Simulation summary

r2SCAN+rVV10 and r2SCAN gives 3R-MoSe2 (R3m) (remark: signs depend on the cell's orientation) a piezo constant e15 of 0.04 C m⁻², a piezo constant e22 of -0.54 C m⁻², a piezo constant e31 of 0.00 C m⁻² and a piezo constant e33 of 0.09 C m⁻².
DFT-r2SCAN predicts that hexagonal Cs3B6H12S4Br (P6_3mc) (remark: signs depend on the cell's orientation) has a piezo constant e15 of -0.04 C m⁻², a piezo constant e31 of -0.03 C m⁻² and a piezo constant e33 of 0.15 C m⁻².
r2SCAN and PBEsol+U predicts that trigonal Y6MnSi2S14 (P3) (remark: signs depend on the cell's orientation) has a piezo constant e11 of 0.00 C m⁻², a piezo constant e14 of 0.05 C m⁻², a piezo constant e15 of 0.24 C m⁻², a piezo constant e22 of 0.00 C m⁻², a piezo constant e31 of 0.47 C m⁻² and a piezo constant e33 of -1.90 C m⁻².
r2SCAN+U and HSE06 predicts that InAlCrF6 (C2) (remark: signs depend on the cell's orientation) has a piezo constant e14 of -0.01 C m⁻², a piezo constant e16 of 0.14 C m⁻², a piezo constant e21 of 0.34 C m⁻², a piezo constant e22 of 0.10 C m⁻², a piezo constant e23 of 0.24 C m⁻² and a piezo constant e25 of 0.02 C m⁻².
r2SCAN+U and HSE06 predicts that Zn3MnO4 (Pmn21) (remark: signs depend on the cell's orientation) has a piezo constant e15 of 0.49 C m⁻², a piezo constant e24 of 0.49 C m⁻², a piezo constant e31 of 0.62 C m⁻², a piezo constant e32 of 0.63 C m⁻² and a piezo constant e33 of -1.26 C m⁻².
r2SCAN and HSE06 predicts that tetragonal K2CuP2O7 (P-42_1m) (remark: signs depend on the cell's orientation) has a piezo constant e14 of 0.05 C m⁻² and a piezo constant e36 of -0.06 C m⁻².
DFT-r2SCAN gives monoclinic V2WO8 (Cm) (remark: signs depend on the cell's orientation) a piezo constant e31 of 0.14 C m⁻², a piezo constant e32 of 0.26 C m⁻², a piezo constant e33 of -0.99 C m⁻² and a piezo constant e35 of 0.00 C m⁻².
DFT-r2SCAN predicts that orthorhombic Ba3CrO6 (Cmc2_1) (remark: signs depend on the cell's orientation) has a piezo constant e15 of 0.00 C m⁻², a piezo constant e24 of 0.04 C m⁻², a piezo constant e31 of -0.14 C m⁻², a piezo constant e32 of -0.15 C m⁻² and a piezo constant e33 of -0.14 C m⁻².
DFT-r2SCAN gives κ-Ga2O3 (Pna21) (remark: signs depend on the cell's orientation) a piezo constant e15 of 0.80 C m⁻², a piezo constant e24 of 0.23 C m⁻², a piezo constant e31 of 0.09 C m⁻², a piezo constant e32 of -0.42 C m⁻² and a piezo constant e33 of 0.90 C m⁻².
DFT-r2SCAN predicts that tetragonal MgZn3Se4 (I-42m) (remark: signs depend on the cell's orientation) has a piezo constant e14 of -0.07 C m⁻² and a piezo constant e36 of -0.07 C m⁻².
r2SCAN+rVV10 and r2SCAN gives tetragonal MgHgTe2 (P-4m2) (remark: signs depend on the cell's orientation) a piezo constant e15 of -0.09 C m⁻² and a piezo constant e31 of -0.16 C m⁻².
r2SCAN+U and HSE06 predicts that monoclinic Ca4MgNi3Si8O24 (C2) (remark: signs depend on the cell's orientation) has a piezo constant e34 of 0.02 C m⁻² and a piezo constant e36 of 0.00 C m⁻².
DFT-r2SCAN predicts that monoclinic ZnAl2Se2S2 (C2) (remark: signs depend on the cell's orientation) has a piezo constant e34 of -0.09 C m⁻² and a piezo constant e36 of 0.00 C m⁻².
DFT-r2SCAN gives tetragonal Hf2TiNi4Sb4 (I-42m) (remark: signs depend on the cell's orientation) a piezo constant e14 of -0.13 C m⁻² and a piezo constant e36 of -0.08 C m⁻².
r2SCAN+rVV10 and r2SCAN predicts that monoclinic AsS2 (P2_1) (remark: signs depend on the cell's orientation) has a piezo constant e34 of 0.03 C m⁻² and a piezo constant e36 of 0.00 C m⁻².